Simulation summary

At the r2SCAN meta-GGA level, zinc-blende CdTe (F-43m) shows a volume of the conventional unit cell (Z = 4) of 282.1 Å³. According to HSE06 hybrid DFT, Ag2SrSnS4 (I222) has a conventional cell volume (Z = 2) of 389.0 Å³. At the GGA-PBEsol level, TiSi (Cmmm) shows a unit cell volume of 56.40 Å³, a number of formula units Z of 2 and a volume per atom of 14.10 Å³. According to HSE06 hybrid DFT, NiPbF6 (R-3) has a volume of the unit cell (hexagonal axes) of 346.8 Å³ and a number of formula units Z of 3. At the GGA-PBEsol level, TiW4Si3C8 (P3m1) shows a cell volume V (16 atoms) of 189.3 Å³. According to PET-MAD-S 1.6+D3(BJ) (machine-learned potential), RbPbAs (P63mc) has a unit cell volume (Z = 2) of 206.7 Å³ and a volume per atom of 34.44 Å³. According to r2SCAN meta-GGA, MnGaSi (P4/nmm) has a unit cell volume of 72.42 Å³ and a number of atoms in the cell of 6. According to vdW-DF3-opt2, hexagonal Bi2Ge2Te5 (P-3m1) has a unit cell volume of 279.9 Å³, a number of formula units Z of 1 and a volume per atom of 31.10 Å³. According to r2SCAN+rVV10, Sn2BiF (P4/nmm) has a unit cell volume of 190.5 Å³ and a number of formula units Z of 2. At the GGA-PBEsol level, YAgO2 (C2/m) (remark: doubtful: it relaxed to a cell whose proportions differ from the given one's by over 8%) shows a volume of the unit cell of 129.2 Å³ and a number of formula units Z of 2. At the r2SCAN+U level, Ni9O14 (P-1) shows a volume of the unit cell (Z = 2) of 468.7 Å³. According to rigid-ion Morse (force field), CaZrO3 (R3c) has a volume of the unit cell (hexagonal axes, Z = 6) of 398.8 Å³ and a volume per atom of 13.29 Å³.